compound, space group, theory, C_abs/V of a small sphere in water (400–700 nm) [μm²/μm³], C_abs/V of a small sphere in water (700–1350 nm) [μm²/μm³]
orthorhombic SmZn2, Imma, r2SCAN, 22, 5.9